DFT results

When Ta5Al3C in P63/mcm is calculated with r2SCAN, the distance to the convex hull is 42 meV atom⁻¹, the cohesion energy is 6.87 eV per atom, the electronic density of states at the Fermi level N(EF) is 0.30 per eV per atom, the Sommerfeld constant without mass enhancement is 6.30 mJ/(mol K²), the mass density is 11.95 g cm⁻³ and the formation energy per atom including spin-orbit coupling is -0.421 eV per atom.
We ran r2SCAN on SrLaGa in Pnma and found that its distance to the convex hull is 8 meV atom⁻¹, its cohesion energy is 3.31 eV per atom, its electronic density of states at the Fermi level N(EF) is 0.08 per eV per atom, its Sommerfeld constant without mass enhancement is 0.57 mJ/(mol K²) and its mass density is 4.97 g cm⁻³.